First-principles data

At the RPBE level, BaV2O5(SeO3) (Pnma) (remark: it relaxed far from the starting structure) shows a volume of the conventional unit cell of 860.6 Å³, a number of atoms in the cell of 48 and a volume per atom of 17.93 Å³. At the r2SCAN+rVV10 level, RuSeS (P213) shows a volume of the conventional unit cell of 193.8 Å³, a number of atoms in the cell of 12 and a volume per atom of 16.15 Å³. At the DFT-PBEsol level, Rh1 Ta2 (#140) shows a volume of the conventional unit cell (Z = 4) of 200.4 Å³ and a volume per atom of 16.70 Å³. According to MACE-MPA-0 (machine-learned potential), O4 Ta1 Ti1 (#65) has a volume of the conventional unit cell of 137.1 Å³, a number of atoms in the cell of 12 and a volume per atom of 11.43 Å³. According to MACE-MPA-0 (machine-learned potential), Ag1 Mg3 (#194) has a volume of the conventional unit cell of 162.4 Å³ and a number of atoms in the cell of 8. According to Stillinger-Weber (force field), S1 Se2 Zn3 (#36) has a volume of the conventional unit cell of 525.3 Å³ and a number of formula units Z of 4. According to r2SCAN+U, Cl7 K3 Mn2 (#139) has a volume of the conventional unit cell (Z = 2) of 643.0 Å³. According to DFT (r2SCAN), P4 Sr3 W1 (#12) has a volume of the conventional unit cell of 868.2 Å³ and a number of formula units Z of 4. According to PET-OMAD-S (machine-learned potential), magnesium silicon arsenide (#33) has a volume of the conventional unit cell (16 atoms) of 375.6 Å³. According to PET-MAD-S 1.6 (machine-learned potential), Ga2 In1 P3 (#36) has a volume of the conventional unit cell of 526.9 Å³ and a number of atoms in the cell of 24. At the r2SCAN+rVV10 level, Y2P (R-3m) shows a volume of the conventional unit cell (hexagonal axes) of 247.0 Å³, a number of formula units Z of 3 and a volume per atom of 27.45 Å³. At the PBE+U level, Ag6MnO4 (P42/nmc) shows a volume of the conventional unit cell of 345.8 Å³, a number of atoms in the cell of 22 and a volume per atom of 15.72 Å³. According to DFT (r2SCAN), Ag1 Fe1 Mn2 Te4 (#17) has a volume of the conventional unit cell (Z = 2) of 486.7 Å³ and a volume per atom of 30.42 Å³. At the rev-vdW-DF2 level, ordered ThSe₀.₅S₁.₅ (#11) shows a volume of the conventional unit cell of 274.7 Å³, a number of atoms in the cell of 12 and a volume per atom of 22.89 Å³. According to SevenNet-l3i5 (machine-learned potential), Mo1 S1 Sc2 (#166) has a volume of the conventional unit cell (hexagonal axes, Z = 3) of 217.1 Å³ and a volume per atom of 18.09 Å³. At the r2SCAN+rVV10 level, Tl3ErBi2Se6 (C2/m) shows a volume of the conventional unit cell of 696.7 Å³, a number of formula units Z of 2 and a volume per atom of 29.03 Å³. At the PET-OMat-S (machine-learned potential) level, PdNiGe2 (Pmn21) shows a volume of the conventional unit cell of 121.8 Å³ and a number of formula units Z of 2. At the optB86b-vdW level, Ag4 Bi2 Sr1 (#166) shows a volume of the conventional unit cell (hexagonal axes, Z = 3) of 506.9 Å³. At the SevenNet-0+D3(BJ) (machine-learned potential) level, As1 Bi1 In2 (#115) shows a volume of the conventional unit cell (4 atoms) of 133.0 Å³ and a volume per atom of 33.24 Å³. According to r2SCAN+rVV10, Sn1 Zr3 (#221) has a volume of the conventional unit cell (Z = 1) of 88.24 Å³. According to DFT (r2SCAN), Ca1 In2 O6 Ti1 (#146) has a volume of the conventional unit cell (hexagonal axes, 240 atoms) of 2890 Å³. At the SevenNet-0+D3(BJ) (machine-learned potential) level, Al1 In1 O6 W1 (#149) shows a volume of the conventional unit cell (Z = 1) of 97.10 Å³. At the r2SCAN+D4 level, LaBi3O4Te2 (P-1) shows a volume of the conventional unit cell (20 atoms) of 412.2 Å³. According to DFT-PBEsol, Al2 Ga2 N5 Sc1 (#160) has a volume of the conventional unit cell (hexagonal axes) of 346.8 Å³ and a number of formula units Z of 3.